PET-MAD-S 1.6 (machine-learned potential) run on zincite (zinc oxide) finished: average lattice thermal conductivity at 300 K = 55.37 W m-1 K-1, basal-plane (⊥ c) lattice thermal conductivity at T = 300 K = 50.81 W m-1 K-1, c-axis κ_lat at 300 K = 64.49 W m-1 K-1, directionally averaged lattice thermal conductivity at 300 K without isotope scattering = 62.19 W m-1 K-1 [lab value: thermal conductivity = 54 W/(m K) (hexagonal, 300 K, mean over crystal axes), thermal conductivity = 60 W/(m K) (wurtzite, in the basal plane), thermal conductivity = 54 W/(m K) (single crystal, along c, 300 K)]
GGA-PBEsol run on zinc-blende ZnSe (#216), under 1.5 GPa finished: average lattice thermal conductivity at 300 K = 21.82 W m-1 K-1, directionally averaged lattice thermal conductivity at 300 K without isotope scattering = 23.07 W m-1 K-1 [lab value: ZnSe (F-43m) at ambient pressure: thermal conductivity = 18 W/(m K) (polycrystal, CVD)]